## Bi25GaO39 (space group P1), Ga on Bi's site, site 1a at 0.25 0.07 0.58
r²SCAN with HSE06 band edges results
remark: further charges may be stable
(0/2−) thermodynamic transition level above the valence band edge: 2.80 eV
(0/2−) thermodynamic transition level below the conduction band edge: 0.62 eV

## hexagonal Zr6NiGa2 (space group P-62m)
r²SCAN results
average volume per atom: 19.9 A^3/atom

## B2 PdAl (space group Pm-3m), Nb_{Pd}, 1-in-16 replacement
optB86b-vdW results
DOS within ~0.4 eV of E_F: 0.363 states/eV per atom

## tetragonal PbSe2 (lead diselenide) (space group I4/mcm), (213)-oriented surface
PBEsol results
workfunction: 4.85 eV

## monoclinic Pt2TeSe3 (space group C2/m)
r²SCAN and r²SCAN+rVV10 results
ε_∞: 15.8
ionic dielectric constant: 0.80
index of refraction (n): 3.98
birefringence: 1.166
reflectance in the transparent region below the gap: 0.358
electronic polarizability α_e: 28.9 Å³ per formula unit

## tetragonal Ca2Au5Ga2 (space group P4/mmm)
r²SCAN results
unscreened plasma energy of the conduction electrons: 6.01 eV
minimum unscreened plasma energy over polarizations: 4.68 eV
position of the lowest plasmon resonance: 11.48 eV
−Re(ε)/Im(ε) at a wavelength of 633 nm: 0.99
percentage of solar radiation absorbed by an opaque slab: 27 %
fraction of daylight transmitted by a 10-nm-thick film: 30 %

## rhombohedral CaAl2Se4 (space group R-3m)
HSE06 results
calculated minimum direct band gap: 1.64 eV
calculated E_g^SOC: 1.50 eV

## CaCdSi (space group P4/nmm)
PET-OMAD-S (machine-learned potential) results
C44: 34.54 GPa
Poisson's ratio ν_H in the Hill approximation: 0.242
longitudinal acoustic velocity (polycrystalline average): 4.775 km s⁻¹
transverse acoustic velocity v_T in polycrystalline form: 2.784 km s⁻¹
Θ_D (elastic): 326.2 K

## orthorhombic Mg2GeO4 (magnesium orthogermanate) (space group Imma), Ge_{i}, under the most favorable growth conditions for the defect
r²SCAN with HSE06 band edges results
remark: further charges may be stable
defect formation energy E^f for a mid-gap Fermi level: 1.77 eV

## Im-3m Na(100) on Pm-3n W(110), fit 4
r²SCAN+rVV10 results
work of separation per unit area: 1.49 J/m²
shortest nearest-neighbor distance across the interface: 2.97 Å
contact potential difference: -2.13 eV

## hexagonal La3AlTiS7(10-11) surface (space group P63), top layer a half-occupied layer of S, then La, from the bulk band edges
r²SCAN results
surface ionization potential (IP): 3.62 eV

## MgBi2ZrO6 (space group R-3)
optB88-vdW results
average volume per atom: 13.7 A^3/atom

## cubic LaPd3(100)/hexagonal MnTe(10-10)
r²SCAN+rVV10 with HSE06 band edges results
remark: this method failed a lab check: a barrier's change between two metals on one substrate
E_c − E_F at the interface: 0.91 eV
E_F − E_v at the interface: 0.16 eV

## monoclinic La3YP4 (space group P2/c)
r²SCAN+rVV10 results
shear elastic modulus: 51.2 GPa
Young's modulus: 127 GPa
Poisson's ratio (μ): 0.24
density ρ: 4.94 g/cc
modulus of hydrostatic compression: 80.6 GPa
universal anisotropic index: 0.58

## TiNb3C4 (space group Cmmm), dilute S solute
r²SCAN results
heat of solution of sulfur on the carbon sublattice: 0.24 eV
ΔH_sol(S on C site) at saturation: 1.77 eV
relaxation volume of S on the C site: 10.0 Å3

## monoclinic BiSe2 (bismuth diselenide) (space group C2/m), valence-band holes
HSE06 + spin-orbit coupling results
S at carrier concentration 1e+18 cm⁻³ and T = 900 K: 597 μV/K
S at carrier concentration 1e+19 cm⁻³ and T = 900 K: 551 μV/K
S at carrier concentration 1e+20 cm⁻³ and T = 900 K: 358 μV/K
S at carrier concentration 1e+21 cm⁻³ and T = 900 K: 178 μV/K

## cubic Sr3InO (space group Pm-3m)
LDA results
average volume per atom: 26.0 A^3/atom

## trigonal ScTaC (space group P-3m1)
PBEsol results
magnetization M: 0.00 μB/atom

## tetragonal SrAg2Sn2 (space group I4/mmm)
r²SCAN results
% change in a per 1% change in cell volume: 0.40
% change in c per 1% change in cell volume: 0.20

## cubic Mg7ZnGe4 (space group P-43m)
SevenNet-0 (machine-learned potential) results
average volume per atom: 21.4 A^3/atom

## monoclinic Tl2SrV3F12 (space group C2/m)
HSE06 results
largest sphere-integrated V moment magnitude: 1.89 μ_B

## cubic Ba2CoPO6 (space group Fm-3m)
MS-B86bl results
DOS within ~0.2 eV of E_F: 0.506 states/eV per atom
spin polarisation near the Fermi level: -99.97 %
maximum local spin moment: 2.774 μ_B

## Sc3SbTe3 (space group I4132)
r²SCAN+rVV10 results
dω/dP of the highest-frequency phonon: 3.0 cm-1/GPa
Grüneisen parameter of the highest-frequency mode: 0.62
minimum phonon Gruneisen parameter with a low-frequency cutoff of 50 cm-1: 0.1
bulk modulus (K): 50 GPa

## trigonal LaPtSbO6 (space group P312)
r²SCAN results
remark: signs depend on the cell's orientation
electro-optical coefficient r22: -0.89 pm/V
electro-optical coefficient r41: 0.37 pm/V